First-principles data

Task: estimate the HSE06+SOC result for negative charge carriers (e⁻) in orthorhombic YNbPd2Sn2 (Pmn21).
Answer: Seebeck coefficient at 600 K (doping 1e+18 per cm³) -460 μV/K, Seebeck coefficient at 600 K (doping 1e+19 per cm³) -419 μV/K, Seebeck coefficient at 600 K (doping 1e+20 per cm³) -232 μV/K and Seebeck coefficient at 600 K (doping 1e+21 per cm³) -83 μV/K

Task: estimate the rVV10 result for a cobalt-for-boron substitution in monoclinic Tl3BS3 (P21/m) (1 in 4).
Answer: net spin moment of the cell 4 μB and largest spin moment on one atom 2.242 μB

Task: estimate the r2SCAN+rVV10 result for monoclinic IrTe2S6 (C2/m).
Answer: states at the Fermi level 0.20 per eV per atom

Task: estimate the HSE result for tetragonal SrMgZnGa2 (I-4m2).
Answer: lowest optical phonon at the zone centre (negative if imaginary) 92.31 cm⁻¹

Task: estimate the r²SCAN result for tetragonal LaPtAuSi2 (P4/nmm).
Answer: bulk modulus 137 GPa

Task: estimate the MACE-MPA-0 (machine-learned potential) result for orthorhombic LaCeIr2Ga6 (Amm2) (+1% biaxial strain in the (001) plane).
Answer: energy relative to the unstrained cell 0.800 meV/atom and mean in-plane stress, positive in tension 0.621 GPa

Q: What does r²SCAN give for orthorhombic KCeCoS3 (Cmcm)?
A: The volume is 25.2 Å³ per atom.

Q: What does r²SCAN give for hexagonal Zr5Pb3Ge (P63/mcm)?
A: The colour CIELAB (L*) is 75, the colour CIELAB (a*) is 2, the colour CIELAB (b*) is 3 and the colour CIELAB (C*) is 4.